| compound | symmetry | theory | absolute value of the nuclear quadrupole coupling constant of vanadium [MHz] | V NQR frequency ν_NQR (highest line) [MHz] | copper electric field gradient (Vzz) [×10²¹ V/m²] | Cu quadrupolar asymmetry parameter ηQ | absolute value of the nuclear quadrupole coupling constant of copper [MHz] | Cu NQR frequency ν_NQR (highest line) [MHz] |
|---|---|---|---|---|---|---|---|---|
| ScVCu4Zn2 | P4/mmm, #123 | r2SCAN | 0.671 | 0.144 | -0.78 | 0.71 | 4.17 | 2.25 |